Calculated properties

According to r2SCAN+rVV10, La₃CaON₃ (Pmm2, orthorhombic) has a unit cell volume (8 atoms) of 140.7 Å³.

At the r2SCANh level, WNbLiO₆ (P1, triclinic) shows a unit cell volume (Z = 1) of 113.6 Å³.

According to DFT (PBEsol), Ti₂PbBaO₆ (Pmm2, orthorhombic) has a conventional cell volume of 124.9 Å³ and a number of formula units Z of 1.

At the r2SCAN meta-GGA level, SnSi₂Ge (Fmm2, orthorhombic) shows a unit-cell volume of 407.6 Å³ and a number of atoms in the cell of 16.

At the HSE06 hybrid DFT level, Ga₄InSb₅ (Imm2, orthorhombic) shows a cell volume V of 601.7 Å³ and a number of atoms in the cell of 20.

According to r2SCAN meta-GGA, ScZnIn2 (P4/mmm) has a volume of the unit cell of 81.04 Å³ and a number of atoms in the cell of 4.

According to r2SCAN meta-GGA, Ta5GaSn2 (I4/mcm) has a conventional cell volume (Z = 4) of 579.2 Å³ and a volume per atom of 18.10 Å³.

According to PET-MAD-S 1.6 (machine-learned potential), Al₃Ga₂Sb₅ (I4̄m2, tetragonal) has a cell volume V of 585.8 Å³ and a number of formula units Z of 2.